{"formula": "Tl4YAc3S8", "sg": "R-3m, no. 166", "xc": "r2SCAN+rVV10", "energy above hull [meV/atom]": 54, "cohesive energy [eV/atom]": 4.82, "density [g/cm³]": 6.47, "formation energy with spin-orbit coupling [eV/atom]": -1.666}
{"formula": "Tl3CeBi2S6", "sg": "C2/m, no. 12", "xc": "r2SCAN+rVV10", "energy above hull [meV/atom]": 0.0, "cohesive energy [eV/atom]": 3.81, "density [g/cm³]": 6.94, "formation energy with spin-orbit coupling [eV/atom]": -0.801}
{"formula": "CrBr2·2H2O", "sg": "C2/m", "xc": "r2SCAN+U+rVV10", "energy above hull [meV/atom]": 9, "density [g/cm³]": 3.27}
{"formula": "ZrTiBr6", "sg": "P-1, no. 2", "xc": "r2SCAN+U+rVV10", "energy above hull [meV/atom]": 0.0, "density [g/cm³]": 4.20}